Simulation summary

| crystal | symmetry | theory | bulk modulus [GPa] |
|---|---|---|---|
| trigonal ordered In₀.₅Al₀.₅P₀.₅As₀.₅ | P3m1 | GGA-PBEsol | 69 |
| trigonal RuRhCo₂ | P3m1 | PET-OMat-S (machine-learned potential) | 216 |